Computed values

Crystal	Symmetry	Method	Result
KAlHf$_{2}$O$_{6}$	Amm2	SevenNet-0 (machine-learned potential)	unit cell volume (Z = 2) 282.2 Å³
ordered Rb$_{0.5}$K$_{0.5}$BaF$_{3}$	P2$_{1}$/m	DFT (r2SCAN)	unit cell volume (20 atoms) 388.6 Å³
Nb$_{2}$Cr$_{3}$Mo	R$\bar{3}$m	DFT-PBEsol	unit cell volume (hexagonal axes, 18 atoms) 258.1 Å³
CaNi$_{2}$CuZn$_{2}$	Cmmm	DFT (r2SCAN)	unit cell volume (Z = 2) 178.8 Å³
CsKNaLiTe2	Pmm2	rev-vdW-DF2	unit cell volume 216.0 Å³; number of formula units Z 1
rutile (TiO$_{2}$)	-	DFT-PBE	unit cell volume (Z = 2) 63.84 Å³; volume per atom 10.64 Å³
LiSr$_{2}$TcO$_{6}$	I4/m	DFT-PBE	unit cell volume (20 atoms) 248.4 Å³; volume per atom 12.42 Å³
BaRh$_{2}$S$_{6}$	P$\bar{3}$1m	r²SCAN+SOC	unit cell volume 188.8 Å³; number of formula units Z 1